DFT results

Li<sub>5</sub>Hf<sub>3</sub>Se<sub>8</sub> [R-3m] by r2SCAN+rVV10 => magnetic moment per atom 0.00 μ_B/atom
FeSc(AsO<sub>4</sub>)<sub>2</sub> [I-4m2], absolute temperature 300 K by r2SCAN+U => phonon frequency below which 50% of the heat is carried 93 cm⁻¹, phonon frequency below which 90% of the heat is carried 295 cm⁻¹